First-principles data

formula & space group & system & functional & remark & result \\
\hline
Ti4V3Cr5 & Amm2 & - & DFT (r2SCAN) & - & Fermi-level DOS projected onto Ti 3d orbitals (per eV per Ti atom) 1.01; Fermi-level DOS projected onto V 3d orbitals (per eV per V atom) 0.84; Fermi-level DOS projected onto Cr 3d orbitals (per eV per Cr atom) 0.70 \\
orthorhombic Cu₃PSe₂S₂ & Pmn2₁, No. 31 & at T = 300 K & DFT (r2SCAN) & - & a-axis lattice thermal conductivity of a single 100 nm grain 1.5 W/(m K); grain-interior phonon thermal conductivity parallel to b at 100 nm grain size 1.1 W/(m K); grain-interior phonon thermal conductivity parallel to c at 100 nm grain size 1.5 W/(m K) \\
rhombohedral Tl₂BaTe₂ & R3̄m, No. 166 & - & HSE06+D3 & - & theoretical smallest direct band-gap energy Eg,dir 2.10 eV; bandgap calculated with spin–orbit coupling (SOC) 1.44 eV; density 7.30 g/cc; decomposition energy ΔEd (compound minus competing phases) 8 meV/atom \\
orthorhombic Cs₃OCl & Pnma, No. 62 & electron carriers & HSE06 + SOC & - & Seebeck coefficient at 900 K and a carrier concentration of 1e+18 cm⁻³ -512 uV/K; Seebeck coefficient at 900 K and a carrier concentration of 1e+19 cm⁻³ -316 uV/K; Seebeck coefficient at 900 K and a carrier concentration of 1e+20 cm⁻³ -137 uV/K \\
monoclinic PdAg₂Au₈ & C2/m, No. 12 & - & DFT (r2SCAN) & - & resistivity × MFP, worst axis 11.4 ×10⁻¹⁶ Ω m² \\
rhombohedral Cd₃SnBr₈ & R3̄m, No. 166 & - & r²SCAN+rVV10 & - & effective hole mass parallel to the ab plane 1.4 m₀; effective hole mass along the crystallographic c axis 2.9 m₀ \\
hexagonal LaPt₄Zn & P6̄m2, No. 187 & - & DFT (PBEsol) & - & C33 332.4 GPa; C44 38.65 GPa; Drude ħω_p (rms average over x, y and z) 3.931 eV; ωp (basal plane) 3.527 eV; intraband plasma energy for polarisation parallel to the c axis 4.634 eV; direction-averaged resistivity scaling figure of merit (ρ0λ) 13.21 10⁻¹⁶ Ω m² \\
antiperovskite Mn₃ZnN & Pm3̄m, No. 221 & - & DFT (r2SCAN) & - & root-mean-square displacement of Mn along one axis at 298 K 0.074 Å; root-mean-square displacement of Zn along one axis at 298 K 0.081 Å; root-mean-square displacement of N along one axis at 298 K 0.067 Å \\
triclinic C₉H₁₃Cl₂N₃O₄PtS & P1̄, No. 2 & - & r²SCAN+rVV10 & - & shortest O–S distance 1.48 Å; shortest N–Pt distance 2.01 Å; shortest Pt–Cl distance 2.32 Å \\
monoclinic Rb₃TlNp₂S₆ & C2/m, No. 12 & - & r²SCAN+rVV10 shifted to the HSE06 gap & - & theoretical absorption onset energy minus bandgap 0.20 eV; energy at which direct absorption first reaches 10 per micrometre 3.00 eV; direct optical absorption coefficient α at λ = 589 nm 3.9 per μm; limiting efficiency of a 0.5-micrometre-thick solar cell based on the direct absorption spectrum 25.8 % \\
monoclinic C₁₈H₈N₄Te₂ & C2/m, No. 12 & - & BEEF-vdW & - & DOS near EF (about ±0.4 eV) 0.143 states/eV per atom \\
CoPtS4 & C2/m & - & r²SCAN+rVV10 & - & real part ε1 of the complex permittivity for 633 nm light 11; imaginary part of the dielectric constant at a wavelength of 633 nm 13 \\
cubic Hf₄IrPt₃Sn₄(110) surface & P4̄3m, No. 215 & - & DFT (r2SCAN) & - & surface energy 1.87 J m⁻² \\
tetragonal SrTaIr₂Al & I4̄m2, No. 119 & silicon-on-aluminum substitution, on 1 of 5 sublattice sites & rMS-RPBEl & - & DOS near EF (about ±0.4 eV) 0.714 states/eV per atom \\
SiS₂(100) [Ibam]/Y₂SiO₅(111̄) [C2/c] interface & - & - & r²SCAN+rVV10 with HSE06 band edges & - & Ev(film) - Ev(substrate) 1.14 eV; Ec(film) - Ec(substrate) -1.54 eV \\
monoclinic La₆RuIr₂Br₃ & C2/m, No. 12 & - & r²SCAN+rVV10 & - & Fermi-level DOS projected onto La 5d orbitals (per eV per La atom) 0.50; Fermi-level DOS projected onto La 4f orbitals (per eV per La atom) 0.040; Fermi-level DOS projected onto Ru 4d orbitals (per eV per Ru atom) 0.085; Fermi-level DOS projected onto Ir 5d orbitals (per eV per Ir atom) 0.057; Fermi-level DOS projected onto Br 4p orbitals (per eV per Br atom) 0.032 \\
trigonal In₁₃P₁₁S₃(123̄0) surface & P3, No. 143 & - & r²SCAN+rVV10 & may be polar & surface energy 0.76 J m⁻² \\
monoclinic ordered InTe₀.₂₅Se₀.₅S₀.₂₅ & Pm, No. 6 & germanium-on-indium substitution (site 4 of 8), on 1 of 16 sublattice sites & HSE06+D3(BJ) & doubtful & total spin moment ms of the cell 0.500 μ_B; largest local magnetic moment (spin contribution) 0.081 μ_B \\
tetragonal MoRu₃Ge₂ & P4/mmm, No. 123 & - & DFT (r2SCAN) & - & lowest optical phonon frequency at Γ (imaginary shown as negative) 94.34 cm-1 \\
cubic Ba₆Ge₂ON & Fm3̄m, No. 225 & - & r²SCAN+rVV10 & - & imaginary part of the interband dielectric function at 3 eV 8.7; imaginary part of the interband dielectric function at 5 eV 4.4 \\
tetragonal YZnGa₂Al & I4̄m2, No. 119 & - & DFT (r2SCAN) & - & Fermi-level DOS projected onto Y 4d orbitals (per eV per Y atom) 0.85; Fermi-level DOS projected onto Zn 3d orbitals (per eV per Zn atom) 0.020; Fermi-level DOS projected onto Ga 4s orbitals (per eV per Ga atom) 0.15; Fermi-level DOS projected onto Ga 4p orbitals (per eV per Ga atom) 0.22; Fermi-level DOS projected onto Al 3p orbitals (per eV per Al atom) 0.16 \\
orthorhombic ScNiRhIr & Pmmm, No. 47 & - & DFT (r2SCAN) & - & imaginary part of the interband dielectric function at 0.5 eV 42; imaginary part of the interband dielectric function at 0.75 eV 57; imaginary part of the interband dielectric function at 1 eV 66; imaginary part of the interband dielectric function at 1.25 eV 60; imaginary part of the interband dielectric function at 1.5 eV 33; imaginary part of the interband dielectric function at 2 eV 18 \\
cubic Hf₆In₂S & Fm3̄m, No. 225 & - & DFT (r2SCAN) & - & Hf 5d orbital occupancy per atom 3.1; barycentre of the filled part of the Hf 5d band referenced to the valence band edge Ev -1.81 eV; In 5s orbital occupancy per atom 1.1; barycentre of the filled part of the In 5s band referenced to the valence band edge Ev -6.16 eV; In 5p orbital occupancy per atom 2.5; barycentre of the filled part of the In 5p band referenced to the valence band edge Ev -2.41 eV \\
YbHfRh2 & P4/mmm & - & DFT (r2SCAN) & - & average net Bader charge per Yb atom 1.31 e; average net Bader charge per Hf atom 1.68 e; average net Bader charge per Rh atom -1.49 e \\